Formula, Symmetry, Functional, Cell volume [Å³], Number of atoms in the cell, Volume per atom [Å³]
monoclinic ZnRuSr2O6, C2/m, HSE06, 244.3, 20, 12.21